Simulation summary

Calculations on Fe5Mn5Si6 (Amm2) with r2SCAN meta-GGA yield a net magnetization of 1.5 μ_B/atom.

Calculations on CeLa3O6 (R-3) with r²SCAN+U yield a net magnetization of 0.1 μ_B/atom.